Calculated properties

We ran N12-SX on cesium rubidium vanadium nitride (CsRbV₂N₄) (No. 216) and found that its volume of the unit cell is 560.4 Å³, its number of formula units Z is 4 and its volume per atom is 17.51 Å³.

We ran SevenNet-l3i5 (machine-learned potential) on Si₄GeC₃ (No. 156) (remark: doubtful: it relaxed to a cell whose proportions differ from the given one's by over 8%) and found that its unit cell volume (8 atoms) is 99.32 Å³.

When cesium copper oxide (Cs₂CuO₂) (No. 72) is calculated with r²SCAN, the unit cell volume is 460.2 Å³ and the number of formula units Z is 4.

We ran PET-MAD-S 1.6 (machine-learned potential) on calcium platinum arsenide (CaPt₂As) (No. 122) and found that its cell volume (Z = 4) is 410.8 Å³ and its volume per atom is 25.68 Å³.

When potassium hexaboride (No. 221) is calculated with LDA, the cell volume is 72.03 Å³ and the number of atoms in the cell is 7.

We ran PBEsol on In₄SbBi₃ (No. 215) and found that its unit-cell volume is 296.8 Å³, its number of atoms in the cell is 8 and its volume per atom is 37.11 Å³.

We ran optB88-vdW on C₁₀H₁₀AgN₂S₈ (No. 2) and found that its unit cell volume (62 atoms) is 815.8 Å³ and its volume per atom is 13.16 Å³.

We ran r²SCAN on Ca₂YAu₃ intermetallic (No. 65) and found that its volume of the unit cell (12 atoms) is 279.5 Å³ and its volume per atom is 23.29 Å³.

When BaO4IBr (Aea2) is calculated with vdW-DF-C09 (remark: doubtful: it relaxed to a cell whose proportions differ from the given one's by over 8%), the volume of the unit cell (Z = 4) is 532.3 Å³ and the volume per atom is 19.01 Å³.

When calcium zinc tin nitride (Ca₂ZnSnN) (No. 123) is calculated with TM, the cell volume is 101.0 Å³ and the number of formula units Z is 1.

When Fe₂CoRh intermetallic (No. 123) is calculated with r²SCAN, the unit cell volume (4 atoms) is 50.16 Å³.

We ran r²SCAN+U on potassium molybdenum fluoride (KMoF₆) (No. 71) and found that its conventional cell volume is 372.2 Å³ and its number of atoms in the cell is 16.

We ran PBE on La2AlGaO6 (R-3) and found that its volume of the conventional unit cell (hexagonal axes) is 350.4 Å³ and its number of formula units Z is 3.

We ran PBEsol on Ni₃Si₅P (No. 156) and found that its cell volume (9 atoms) is 118.8 Å³.

We ran r²SCAN on Ge₂NbO₆ (No. 12) and found that its cell volume V is 727.9 Å³, its number of atoms in the cell is 72 and its volume per atom is 10.11 Å³.

When Ba₈PdTe₅O₂₄ (No. 12) is calculated with r²SCAN, the cell volume V is 2313 Å³ and the number of atoms in the cell is 152.

When CdSn₂GeO₄ (No. 8) is calculated with rev-vdW-DF2, the unit cell volume is 254.9 Å³ and the number of atoms in the cell is 16.

When SrMgSe2 (R-3m) is calculated with r²SCAN+SOC, the volume of the conventional unit cell (hexagonal axes, Z = 3) is 304.6 Å³.

We ran rev-vdW-DF2 on Ge₂SSe (No. 11) and found that its unit cell volume is 177.5 Å³ and its number of formula units Z is 2.

When aluminum gallium hydride (AlGaH₆) (No. 74) is calculated with PBE+D3, the unit cell volume (32 atoms) is 382.4 Å³.

When Hg₃ZnSe₃Te (No. 6) is calculated with optPBE-vdW, the volume of the unit cell is 246.9 Å³, the number of formula units Z is 1 and the volume per atom is 30.86 Å³.

We ran r²SCAN on LaSiBO₅ (No. 144) and found that its conventional cell volume is 277.0 Å³ and its number of formula units Z is 3.

We ran PET-OMAD-S (machine-learned potential) on Sn₂Ge₂SeS (No. 99) and found that its cell volume V (6 atoms) is 131.6 Å³.

When cesium lead tin iodide (Cs₂PbSnI₆) (No. 123) is calculated with MACE-MPA-0 (machine-learned potential), the unit cell volume (10 atoms) is 511.9 Å³.